## KCd3Cl7·4H2O (P21/m)
r2SCAN+rVV10 shifted to the HSE06 gap results
refractive index (589 nm, 22° from c): 1.71
RI at 589 nm (vibration direction 21° from a): 1.75
b-axis refractive index at 589 nm: 1.76

## AgAu6Al2 (Amm2)
r²SCAN results
elastic stiffness constant C44: 13.5 GPa
elastic stiffness constant C55: 34.5 GPa
elastic stiffness constant C66: 36.3 GPa

## PbCd3Cl8 (No. 166)
r2SCAN+rVV10 results
average QTAIM atomic volume of Pb: 23.3 Å³
average QTAIM atomic volume of Cd: 16.2 Å³
average QTAIM atomic volume of Cl: 29.9 Å³

## PdGe64 (No. 166)
revTPSS results
magnetic moment: 0.00 μB/atom